Computed values

## Fe3Ge (Pm-3m), spins 120° order
DFT (LDA) results
magnetic moment per atom: 0.00 Bohr magnetons per atom
experiment: Fe3Ge (cubic L1_2 (ε1), Pm-3m): saturation moment per atom 1.65 μB (0 K)

## scandium sesquiselenide (Sc2Se3) (Fddd), Al(Sc), site 16g at 0.12 0.12 0.04, in the growth that favours it most
r2SCAN with HSE06 band edges results
formation energy (E_F = E_g/2): 0.54 eV

## Al4Ga3InSr2Ba2 (I4mm)
DFT-PBEsol results
polycrystalline longitudinal elastic wave velocity v_l: 3.876 km s⁻¹
transverse wave speed c_T in a polycrystalline solid: 2.351 km s⁻¹
elastic Debye temperature θ_D: 259.6 K

## Ni2GaGe3 (C2221)
DFT-r2SCAN results
Ni-3d N(E_F) per eV per Ni atom: 0.27
Ga-4s N(E_F) per eV per Ga atom: 0.067
Ga-4p N(E_F) per eV per Ga atom: 0.11
Ge-4s N(E_F) per eV per Ge atom: 0.055
Ge-4p N(E_F) per eV per Ge atom: 0.14